Simulation summary

W (wolfram) (space group I4/mmm, #139) by PET-OMat-S (machine-learned potential) → volume of the conventional unit cell 33.08 Å³, number of atoms in the cell 2